Simulation summary

According to r2SCAN, Ba4 Ge1 Sb1 (space group C2/c, No. 15) has a heat of formation of -0.81 eV/atom. According to PBEsol, PbCd5Se6 (space group C2/m) has a heat of formation of -0.50 eV/atom.